DFT results

When Ir2Cu2Zn5 (P-1) is calculated with r2SCAN, the main component Vzz of the EFG tensor at Cu is -4.42 ×10²¹ V/m², the EFG asymmetry parameter η at the Cu site is 0.42, the magnitude of the Cu quadrupole coupling constant is 23.5 MHz and the position of the highest-frequency peak in the copper NQR spectrum is 12.1 MHz. We ran SevenNet-l3i5 (machine-learned potential) on MgAl2GeO6 (R3) (remark: without LO-TO splitting) and found that its highest Γ-point phonon frequency is 704 cm^-1. We ran PBEsol+DMFT at 600 K with a fixed double counting, paramagnetic on Zr2MnRu (Fm-3m) (double counting: fixed, bands: pbesol, kelvin: 600) and found that its DMFT gap in the paramagnetic phase is 0.0 eV, its DMFT mass enhancement is 1.71, its linear specific-heat coefficient γ (DMFT, per f.u.) is 21.0 mJ/(mol K²), its largest screened local moment along one axis from paramagnetic DMFT is 1.10 μB and its largest single-axis instantaneous local moment from dynamical mean-field theory is 2.21 μB. When Pt₂Ni₂CuRu₃ (Fmmm, orthorhombic) (under biaxial strain of +2% in the (001) plane) is calculated with PBEsol, the maximum first-shell bond length around ruthenium is 2.653 Å and the lattice strain Δd/d0 of the (001) planes is -2.311 %. When electrons as charge carriers in InIrSe₃ (R-3, rhombohedral) is calculated with HSE06+SOC, the maximum PF/τ at 300 K is 7.9 ×10¹⁰ W/(m K² s), the maximum PF/τ at 600 K is 20 ×10¹⁰ W/(m K² s) and the maximum PF/τ at 900 K is 31 ×10¹⁰ W/(m K² s). We ran HSE06 on Cu2ZnSiTe2S2 (Fmm2) and found that its atomic volume is 22.4 Å³ per atom. When CsLiNpBr₆ (P-31c, trigonal) is calculated with r2SCAN+U, the Cs 5p electron count per atom (filled states) is 6.0, the DOS-weighted average of E − E_VBM over occupied Cs 5p states is -6.57 eV, the Np 6d electron count per atom (filled states) is 2.2, the Np 5f electron count per atom (filled states) is 3.8, the DOS-weighted average of E − E_VBM over occupied Np 5f states is -0.82 eV and the Br 4p electron count per atom (filled states) is 5.4. We ran HSE06+SOC on electrons as charge carriers in Ba₃Pt₂ZrO₉ (P6₃/mmc, hexagonal) and found that its Seebeck coefficient α for a doping density of 1e+18/cm³ at 600 K is -778 μV K⁻¹, its Seebeck coefficient α for a doping density of 1e+19/cm³ at 600 K is -580 μV K⁻¹, its Seebeck coefficient α for a doping density of 1e+20/cm³ at 600 K is -384 μV K⁻¹ and its Seebeck coefficient α for a doping density of 1e+21/cm³ at 600 K is -200 μV K⁻¹. We ran r2SCAN+rVV10 on NaHg₂F₈ (C2/m, monoclinic) and found that its main component Vzz of the EFG tensor at Na is 1.09 ×10²¹ V/m², its EFG asymmetry parameter η at the Na site is 0.25, its magnitude of the Na quadrupole coupling constant is 2.74 MHz and its position of the highest-frequency peak in the sodium NQR spectrum is 1.38 MHz. When BaAu₆Sn₂ (P4/mmm, tetragonal) is calculated with r2SCAN, the product of resistivity and electron mean free path along the least favourable axis is 21.1 ×10⁻¹⁶ Ω m². We ran r2SCAN+rVV10 on La5Sb2NSe (P4/mmm) and found that its La 5d contribution to N(EF) in states per eV per La atom is 1.12, its La 4f contribution to N(EF) in states per eV per La atom is 0.13, its Sb 5s contribution to N(EF) in states per eV per Sb atom is 0.005, its Sb 5p contribution to N(EF) in states per eV per Sb atom is 0.084, its N 2p contribution to N(EF) in states per eV per N atom is 0.056 and its Se 4p contribution to N(EF) in states per eV per Se atom is 0.038. We ran r2SCAN on RbPb2BiO4 (C2) and found that its NN Bi–O separation is 2.04 Å, its NN Pb–O separation is 2.13 Å and its NN Rb–O separation is 2.76 Å. We ran r2SCAN+rVV10 on cubic Pt (100) on monoclinic AlNbO₄ (001) (remark: this method failed a lab check: work of separation) and found that its work of separation per unit area is 1.05 J/m². We ran r2SCAN+rVV10 on dicesium pentasulfide (P2₁2₁2₁, orthorhombic) and found that its S–S nearest-neighbor distance is 2.04 Å and its NN Cs–S separation is 3.42 Å. When C₁₈H₁₂N₆O₄Zn (C2, monoclinic) is calculated with r2SCAN, the refractive index for light polarized at θ = 71° from z and φ = 0° from x is 1.490, the refractive index for light polarized at θ = 19° from z and φ = 180° from x is 1.776 and the index of refraction for b-polarized light is 1.801. We ran r2SCAN on Ta₄Pt₄Si₃Ge (Cm, monoclinic) and found that its atomic volume is 15.6 Å³ per atom.